Simulation summary

Q: What does r²SCAN give for Ti$_6$Nb$_2$Mo [P-3m1] (remark: elastically unstable)?
A: The density ρ is 6.12 g/cm3.

Q: What does r²SCAN give for TiVS$_3$ [R-3]?
A: The incompressibility is 68 GPa.

Q: What does r2SCAN+rVV10 give for NiVSe$_4$ [Cm]?
A: The Ni-3d N(E$_F$) per eV per Ni atom is 0.22, the V-3d N(E$_F$) per eV per V atom is 0.79 and the Se-4p N(E$_F$) per eV per Se atom is 0.31.

Task: estimate the r2SCAN + spin-orbit coupling result for p-type transport in ordered CuGa$_{0.5}$Al$_{0.5}$Te$_2$ [I-42m] (remark: The undoped crystal's own electrons and holes change the coefficient by 10 μV/K or more up to 10¹⁸ per cm³ at 600 K and up to 10¹⁹ at 900 K, and the second set's often at heavier doping and lower temperature too. Those values, of which some even have their sign reversed, hang on the gap, and on giving electrons and holes the same relaxation time. r2SCAN usually makes a gap too narrow. HSE06 gives these bands a gap of 0.88 eV).
Answer: thermoelectric power at 600 K and a carrier density of 1e+18 cm⁻³ 184 uV/K, thermoelectric power at 600 K and a carrier density of 1e+19 cm⁻³ 344 uV/K, thermoelectric power at 600 K and a carrier density of 1e+20 cm⁻³ 177 uV/K and thermoelectric power at 600 K and a carrier density of 1e+21 cm⁻³ 73 uV/K

Q: What does r²SCAN give for NiRhCuSn [F-43m]?
A: The plasma frequency is 5.69 eV, the square root of the mean-square Fermi velocity is 5.33 ×10⁵ m/s, the resistivity–mean free path product (ρλ) is 9.49 ×10⁻¹⁶ Ω m² and the current spin polarization is 18 %.

Task: estimate the r2SCAN and HSE06 result for Gd$_3$Lu$_{13}$O$_{24}$ [C2].
Answer: highest polar longitudinal optical phonon frequency 621 cm-1

Q: What does r²SCAN give for K$_4$ThO$_4$ [C2/m]?
A: The E_above_hull is 25 meV per atom, the atomisation energy per atom is 4.54 eV per atom, the density ρ is 4.00 g/cm3 and the formation energy with SOC is -2.239 eV per atom.

Task: estimate the r²SCAN result for BaHgSn [P-6m2].
Answer: density of states N(E) averaged over approximately E$_F$ ± 0.2 eV 0.340 states/eV per atom and mean magnitude of the group velocity on the Fermi surface 3.051 10⁵ m/s

Task: estimate the r²SCAN result for Ca3La2Ge4 [P21/c].
Answer: E_above_hull 0.0 meV per atom, atomisation energy per atom 4.19 eV per atom and density ρ 4.77 g/cm3

Q: What does HSE06 give for La$_4$AuSe$_3$ [P2/c]?
A: The theoretical E$_{gap}$ is 0.00 eV.

Q: What does PET-OMat-S (machine-learned potential) give for HfZrMoCu [F-43m]?
A: The lowest optical-branch frequency at the BZ center (negative for an imaginary mode) is 147.9 cm-1.

Task: estimate the r²SCAN result for MoAs$_4$ [C2/c].
Answer: real dielectric function ε$_1$(633 nm) 16 and Im(ε) at 633 nm 13